compound	symmetry	system	method	remark	result
ErZrSb	I4/mmm	(101) surface, ending in half a plane of Zr over Er	r²SCAN	-	work function 3.12 eV
BaHOBr	#62	-	GGA-PBEsol	-	volume 21.0 Å³/atom
Cu3VSe4	#215	-	r²SCAN	signs depend on the cell's orientation	second-harmonic coefficient (d14) -6.33 pm/V
Ba2IrPdIn4	#38	(010) facet, slab thickness = 9.0 Å	r²SCAN+D3(BJ)-ATM	-	work function 3.27 eV
Sc4SiCSb	Cmcm	-	r²SCAN	-	field gradient Vzz (Si) -1.67 ×10²¹ V/m²; field gradient's asymmetry (Si) 0.03; field gradient Vzz (C) 0.71 ×10²¹ V/m²; field gradient's asymmetry (C) 0.02; field gradient Vzz (Sb) -7.28 ×10²¹ V/m²; field gradient's asymmetry (Sb) 0.17
Sr2Ta2O7	Cmcm	Sr 3d core level, reference: strontium, in space group 225	r²SCAN	-	binding energy from the valence band top 131.28 eV; binding energy shift -2.92 eV; initial state part of the shift -4.69 eV; screening part of the shift 1.77 eV
Im-3m W(110)/Pca21 CoAsS(010)	-	-	r²SCAN+rVV10	this method failed a lab check: work of separation	work of separation 2.86 J/m²
ZrTi3Mn2	#123	-	r²SCAN	-	magnetic moment 0.07 μB/atom
CoNi2Pt	Pmm2	-	r²SCAN	-	magnetisation 0.95 T; spin polarisation at Fermi level -70 %
Sr2ZnRhO6	#225	-	r²SCAN	-	mean Bader charge (Sr) 1.65 e; mean Bader charge (Zn) 1.45 e; mean Bader charge (Rh) 1.99 e; mean Bader charge (O) -1.12 e
ScMg2Hf	P4mm	-	r²SCAN	-	permittivity at 633 nm (ε1) -3.1; permittivity at 633 nm (ε2) 25
In2GaF8	C2/m	-	r²SCAN	-	shear modulus 34.6 GPa; Young's modulus 93.6 GPa; Poisson ratio 0.35; density 5.47 g/cm³; hydrostatic bulk modulus 105 GPa; universal anisotropy index 3.1
diamond cubic Si	-	Ga–Ni defect pair (Ga_Si–Ni_i)	r²SCAN	at or just beyond a band edge in HSE06	transition level above valence band (+1/0) -0.03 eV
CaSbSe3	#148	-	HSE06+D3(BJ)	-	theoretical band gap 2.15 eV
BeSO4·4H2O	#120	-	r²SCAN+rVV10	-	electron effective mass 0.56 m_e
TlCu3Se2	#12	conduction electrons	r²SCAN with spin–orbit coupling	The undoped crystal's own electrons and holes change the coefficient by 10 μV/K or more up to 10¹⁸ per cm³ at 300 K, up to 10²⁰ at 600 K and up to 10²⁰ at 900 K, and the second set's often at heavier doping and lower temperature too. Those values hang on the gap, and on giving electrons and holes the same relaxation time. r2SCAN usually makes a gap too narrow. HSE06 gives these bands a gap of 0.62 eV	Seebeck coefficient at 600 K (doping 1e+18 per cm³) -91 μV/K; Seebeck coefficient at 600 K (doping 1e+19 per cm³) -146 μV/K; Seebeck coefficient at 600 K (doping 1e+20 per cm³) -192 μV/K; Seebeck coefficient at 600 K (doping 1e+21 per cm³) -72 μV/K